Simulation summary

With r2SCAN, we obtain for Ga2Ag3Mg2 (space group C2/m) a principal component of the electric field gradient at the magnesium site of -0.93 ×10²¹ V/m², an EFG asymmetry parameter η at the Mg site of 0.51, a magnitude of the Mg quadrupole coupling constant of 4.48 MHz, a Mg NQR frequency ν_NQR (highest line) of 1.28 MHz, a principal component of the electric field gradient at the gallium site of 1.49 ×10²¹ V/m² and an EFG asymmetry parameter η at the Ga site of 0.96.